Computed values

Compound & Space group & Functional & Result \\
\hline
tetragonal Y2Pd4InSn3 & P-4m2, tetragonal & r2SCAN & Y-4d N(EF) per eV per Y atom 0.81; Pd-4d N(EF) per eV per Pd atom 0.26; In-5s N(EF) per eV per In atom 0.042; In-5p N(EF) per eV per In atom 0.34; Sn-5s N(EF) per eV per Sn atom 0.034; Sn-5p N(EF) per eV per Sn atom 0.45 \\
trigonal SrLaIrO6 & P-31c, trigonal & r2SCAN & Sr-4d N(EF) per eV per Sr atom 0.059; La-5d N(EF) per eV per La atom 0.064; La-4f N(EF) per eV per La atom 0.037; Ir-5d N(EF) per eV per Ir atom 1.37; O-2p N(EF) per eV per O atom 0.42 \\